DFT results

formula; space group; system; experiment; theory; remark; result
MnCo2Zn4; R-3m; on the lattice of MnCo2Al4; -; DFT-PBEsol; doubtful: the cells may differ in a second way, such as a distortion that only some of them made, so their differences needn't come from the stated change; minimum optical phonon frequency ω_min at the Γ point (imaginary modes negative) 94.62 cm-1
rock-salt PbTe; Fm-3m; +3.6% uniaxial strain along [111], other dimensions held; -; SevenNet-0 (machine-learned potential); -; minimum optical phonon frequency ω_min at the Γ point (imaginary modes negative) 30.71 cm-1
GaAgGeSeS3; P1; -; -; DFT-PBEsol; -; "minimum optical phonon frequency ω_min at the Γ point (imaginary modes negative) 54.44 cm-1; orientationally averaged electronic relative permittivity ε_r,∞ 7.288; long-wavelength index of refraction (isotropic average) 2.700"
Al4Ni3Ru; P4/mmm; -; -; DFT-r2SCAN; -; minimum optical phonon frequency ω_min at the Γ point (imaginary modes negative) 112.8 cm-1
epsilon-indium(II) selenide; P-6m2; [0001] axis strained uniaxially by +1.6%; -; rVV10; doubtful: differences from other cells or methods may come from unequal k-meshes, smearings or other settings; minimum optical phonon frequency ω_min at the Γ point (imaginary modes negative) 16.59 cm-1
AgRhS2; R-3m; -; -; DFT-PBEsol; -; minimum optical phonon frequency ω_min at the Γ point (imaginary modes negative) 68.90 cm-1
orthorhombic stannous sulfide; Pnma; +2% (100) biaxial strain; unstrained SnS (Pnma): thermal conductivity 3.03 W/(m K) (single crystal, 298 K, lattice part, before Se alloying); DFT-PBEsol; doubtful: it relaxed to a cell whose proportions differ from the given one's by over 8%; "minimum optical phonon frequency ω_min at the Γ point (imaginary modes negative) 41.27 cm-1; direction-averaged lattice contribution to the thermal conductivity at 300 K 1.810 W m⁻¹ K⁻¹; average lattice thermal conductivity of the isotopically pure crystal at 300 K 1.838 W m⁻¹ K⁻¹"
Ga4BAs3Sb2; R3m; -; -; DFT-r2SCAN; -; minimum optical phonon frequency ω_min at the Γ point (imaginary modes negative) 39.49 cm-1
tungsten tetrachloride oxide (WOCl4); I4; +0.5% (001) biaxial strain; -; rVV10; -; minimum optical phonon frequency ω_min at the Γ point (imaginary modes negative) 80.78 cm-1
MnScKCl6; P312; -; -; DFT-r2SCAN; -; minimum optical phonon frequency ω_min at the Γ point (imaginary modes negative) 63.80 cm-1
MgRuAl; Pmmm; -; -; PET-OMat-S (machine-learned potential); -; minimum optical phonon frequency ω_min at the Γ point (imaginary modes negative) 159.0 cm-1
La2CaO4; Fd-3m; -; -; DFT-r2SCAN; -; "minimum optical phonon frequency ω_min at the Γ point (imaginary modes negative) 46.94 cm-1; orientationally averaged electronic relative permittivity ε_r,∞ 3.621; long-wavelength index of refraction (isotropic average) 1.903; extraordinary minus ordinary refractive index 0.000"